Calculated properties

According to DFT-r2SCAN, CaYPdGa in F-43m has a volume of 22.4 Å³/atom.
According to r²SCAN+rVV10 with HSE06 band edges, interstitial Y in YPSe3S in P-1 (in the growth that favours it most) (remark: further charges may be stable) has a formation energy with Fermi level at valence band top (charge +3) of 0.04 eV, a formation energy with Fermi level at valence band top (charge +2) of 0.70 eV, a formation energy with Fermi level at valence band top (charge +1) of 1.36 eV and a formation energy with Fermi level at valence band top (charge 0) of 3.17 eV.
At the DFT-r2SCAN level, LaIrF7 in P21/c shows a rms displacement along one axis at 298 K (La) of 0.085 Å, a rms displacement along one axis at 298 K (Ir) of 0.083 Å and a rms displacement along one axis at 298 K (F) of 0.137 Å.
According to optB88-vdW, HfPtS3Te in P3m1 (remark: doubtful: the gap is so narrow that the bands may be inverted) has a hole mass (harmonic mean over directions) of 1.647 m_e.
At the r²SCAN shifted to the HSE06 gap level, BaCuScSe3 in Cmcm shows a calculated onset above band gap of 0.70 eV, an onset of direct absorption at 10 per μm of 2.87 eV, a direct absorption at 589 nm of 0.83 per μm and an efficiency of an ideal solar cell 0.5 μm thick by direct absorption of 16.0 %.
At the r²SCAN+U level, Ca2MnNbO6 in P21/m shows a net magnetic moment of 0.00 μB/atom.
At the DFT-r2SCAN level, K2LiRuF6 in I4/mmm shows a mean Bader basin volume (K) of 17.4 Å³, a mean Bader basin volume (Li) of 3.0 Å³, a mean Bader basin volume (Ru) of 11.8 Å³ and a mean Bader basin volume (F) of 13.5 Å³.
At the DFT-PBEsol level, Ti4RhAu in P4/mmm shows a bulk modulus of 160 GPa.
At the DFT-r2SCAN level, Hf2NbVGe2 in Immm shows a states at the Fermi level of 0.42 per eV per atom.
According to DFT-r2SCAN, Bi2PdIrO8 in P2/m has a field gradient Vzz (Bi) of -8.40 ×10²¹ V/m², a quadrupole coupling size (Bi) of 85.8 MHz and a highest NQR line (Bi) of 14.2 MHz.
According to DFT-PBEsol, Ta2Nb3CN4 in P3m1 has a formation energy of -1.13 eV/atom.
At the DFT-r2SCAN level, Pb3Th5O4 in P4/mmm (remark: the magnetic order is undecided) shows a net magnetic moment of 0.08 μB/atom.
According to DFT-PBEsol, Li2MgZnAs2 in P-4m2 has a lowest optical phonon at the zone centre (negative if imaginary) of 100.7 cm⁻¹.
According to r²SCAN+rVV10, the Hf(0001) [P63/mmc]/ThP(100) [Fm-3m] interface has a work of separation of 2.41 J/m², a shortest distance across of 2.62 Å and a contact potential of 1.78 eV.
According to DFT-r2SCAN, CaGeWO6 in P-31c (for T = 600 K) has a frequency below which heat is carried in 100 nm grains (50%) of 65 cm-1 and a frequency below which heat is carried in 100 nm grains (90%) of 186 cm-1.
At the DFT-r2SCAN level, SrAgGe in P-6m2 (remark: metallic, and in good metals electrons carry most of the heat) shows a bulk over shear modulus of 1.82, a longitudinal sound speed of 3.68 km/s, a transverse sound speed of 2.07 km/s, a mean sound speed of 2.31 km/s, a Debye temperature of 235 K and a minimum lattice thermal conductivity of 0.51 W/(m K).